Computed values

Within DFT (PBE), AlAs (space group R-3m) is found to have a unit-cell volume (hexagonal axes) of 112.0 Å³ and a number of formula units Z of 3.